First-principles data

Compound & Space group & Method & Result \\
\hline
MoTeSe & P3̄m1, trigonal & r2SCAN with spin–orbit coupling & valence spin splitting 0.00 meV; valence spin splitting coefficient α 0.00 eV Å; conduction spin splitting 0.00 meV; conduction spin splitting coefficient α 0.00 eV Å \\
Li₃PSe₄ & P4̄3m, cubic & r2SCAN with spin–orbit coupling & valence spin splitting 0.00 meV; valence spin splitting coefficient α 0.06 eV Å; conduction spin splitting 0.00 meV \\
BaPbCd₂F₈ & I4̄m2, tetragonal & r2SCAN with spin–orbit coupling & valence spin splitting 1 meV; conduction spin splitting 0.00 meV \\
ZrH₂Se & R3m, rhombohedral & r2SCAN with spin–orbit coupling & valence spin splitting 55 meV; valence spin splitting coefficient α 0.50 eV Å; conduction spin splitting 37 meV \\
AlHCl₄ & C2/c, monoclinic & r2SCAN with spin–orbit coupling & valence spin splitting 0.00 meV; valence spin splitting coefficient α 0.00 eV Å; conduction spin splitting 0.00 meV; conduction spin splitting coefficient α 0.00 eV Å \\
Cs₂Li₂CdF₆ & C2/m, monoclinic & r2SCAN with spin–orbit coupling & valence spin splitting 0.00 meV; valence spin splitting coefficient α 0.00 eV Å; conduction spin splitting 0.00 meV; conduction spin splitting coefficient α 0.00 eV Å \\
C10H12CdN2O8S2 & P21/c & r2SCAN with spin–orbit coupling & valence spin splitting 0.00 meV; valence spin splitting coefficient α 0.00 eV Å; conduction spin splitting 0.00 meV; conduction spin splitting coefficient α 0.00 eV Å \\
CaAl2GeO6 & C2/c & r2SCAN with spin–orbit coupling & valence spin splitting 0.00 meV; valence spin splitting coefficient α 0.00 eV Å; conduction spin splitting 0.00 meV; conduction spin splitting coefficient α 0.00 eV Å \\
MgCdS₂ & C2/m, monoclinic & r2SCAN with spin–orbit coupling & valence spin splitting 0.00 meV; valence spin splitting coefficient α 0.00 eV Å; conduction spin splitting 0.00 meV; conduction spin splitting coefficient α 0.00 eV Å \\
CsNH2SO3 & Pnma & r2SCAN with spin–orbit coupling & valence spin splitting 0.00 meV; valence spin splitting coefficient α 0.00 eV Å; conduction spin splitting 0.00 meV; conduction spin splitting coefficient α 0.00 eV Å \\
BaUO₄ & Pbcm, orthorhombic & r2SCAN with spin–orbit coupling & valence spin splitting 0.00 meV; valence spin splitting coefficient α 0.00 eV Å; conduction spin splitting 0.00 meV; conduction spin splitting coefficient α 0.00 eV Å \\
K₃Zn₂Cl₂F₅ & I4/mmm, tetragonal & r2SCAN with spin–orbit coupling & valence spin splitting 0.00 meV; valence spin splitting coefficient α 0.00 eV Å; conduction spin splitting 0.00 meV; conduction spin splitting coefficient α 0.00 eV Å \\
Tl₃BeF₅ & I4/mcm, tetragonal & r2SCAN with spin–orbit coupling & valence spin splitting 0.00 meV; valence spin splitting coefficient α 0.00 eV Å; conduction spin splitting 0.00 meV; conduction spin splitting coefficient α 0.00 eV Å \\
SnClF3 & R-3 & r2SCAN with spin–orbit coupling & valence spin splitting 0.00 meV; valence spin splitting coefficient α 0.00 eV Å; conduction spin splitting 0.00 meV; conduction spin splitting coefficient α 0.00 eV Å \\
K₂MgGeTe₄ & I4̄2m, tetragonal & r2SCAN with spin–orbit coupling & valence spin splitting 0.00 meV; conduction spin splitting 0.00 meV; conduction spin splitting coefficient α 0.07 eV Å \\
Nb₂CoIrSn₂ & Pm, monoclinic & r2SCAN with spin–orbit coupling & valence spin splitting 0.00 meV; conduction spin splitting 0.00 meV; conduction spin splitting coefficient α 0.06 eV Å \\
Li2AgPaSe4 & P2/m & r2SCAN with spin–orbit coupling & valence spin splitting 0.00 meV; valence spin splitting coefficient α 0.00 eV Å; conduction spin splitting 0.00 meV; conduction spin splitting coefficient α 0.00 eV Å \\
RbAcF₄ & P4/mmm, tetragonal & r2SCAN with spin–orbit coupling & valence spin splitting 0.00 meV; valence spin splitting coefficient α 0.00 eV Å; conduction spin splitting 0.00 meV; conduction spin splitting coefficient α 0.00 eV Å \\
Na₂Li₂PbO₄ & C2/m, monoclinic & r2SCAN with spin–orbit coupling & valence spin splitting 0.00 meV; valence spin splitting coefficient α 0.00 eV Å; conduction spin splitting 0.00 meV; conduction spin splitting coefficient α 0.00 eV Å \\
LaInTe₂ & R3̄m, rhombohedral & r2SCAN with spin–orbit coupling & valence spin splitting 0.00 meV; valence spin splitting coefficient α 0.00 eV Å; conduction spin splitting 0.00 meV; conduction spin splitting coefficient α 0.00 eV Å \\
CsBe₂H₅ & P4₁32, cubic & r2SCAN with spin–orbit coupling & valence spin splitting 15 meV; conduction spin splitting 6 meV \\
BaPbGeO₄ & P2₁2₁2₁, orthorhombic & r2SCAN with spin–orbit coupling & valence spin splitting 3 meV; conduction spin splitting 15 meV \\
C7H17NaO10 & P21 & r2SCAN with spin–orbit coupling & valence spin splitting 0.00 meV; conduction spin splitting 0.00 meV \\
K₃NaTl₂Br₆ & C2/m, monoclinic & r2SCAN with spin–orbit coupling & valence spin splitting 0.00 meV; valence spin splitting coefficient α 0.00 eV Å; conduction spin splitting 0.00 meV; conduction spin splitting coefficient α 0.00 eV Å \\